## YbUO<sub>4</sub> in R-3m, no. 166
r²SCAN+U results
spin polarization ratio at the Fermi level: -100 %

## K2Ni2USe4 in P-1
r2SCAN results
spin polarization ratio at the Fermi level: -100 %

## CeFe4Sb12 skutterudite
r2SCAN results
spin polarization ratio at the Fermi level: 100 %

## KNa<sub>9</sub>Tl<sub>3</sub> in C2/m, no. 12
r2SCAN results
spin polarization ratio at the Fermi level: 23 %

## GaCrRhO<sub>6</sub> in P4<sub>2</sub>nm, no. 102
r2SCAN results
spin polarization ratio at the Fermi level: 100 %